DFT results

According to PBEsol+DMFT, the CoPdZn2 (110) surface (space group P4/mmm) (film 8.2 angstroms in thickness) has an electronic specific-heat coefficient γ of 36.064 mJ/(mol K²).
At the r2SCAN meta-GGA level, TaIrCu4 (space group F-43m) shows a hull distance of 47 meV atom⁻¹, an E_coh per atom of 5.28 eV per atom, a D(EF) of 0.15 per eV per atom, a bare electronic specific heat coefficient γ of 2.16 mJ/(mol K²), a density ρ of 13.83 g/cm³ and an energy of formation including the spin-orbit interaction of -0.174 eV per atom.
According to r2SCAN meta-GGA, Hf2SnC MAX phase has a S_vib(50 K) of 12.0 J/(mol K), a S_vib(100 K) of 41.6 J/(mol K), a S_vib(200 K) of 87.6 J/(mol K), a S_vib(298 K) of 120.0 J/(mol K), a S_vib(600 K) of 184.0 J/(mol K) and a S_vib(1000 K) of 233.6 J/(mol K).
At the PBEsol+DMFT level, Ti4Ge3O (space group Cmmm) shows an electronic specific-heat coefficient γ of 18.136 mJ/(mol K²).